At the r2SCAN+DMFT at 600 K, paramagnetic level, V₂SiO₄ (Pnma, no. 62) (double counting: following, bands: r2scan, kelvin: 600) shows a PM-phase electronic gap within DMFT of 3.5 eV, a largest long-time local moment (z component, paramagnetic DMFT) of 2.95 μ_B and a largest DMFT instantaneous on-site magnetic moment (z component) of 3.01 μ_B.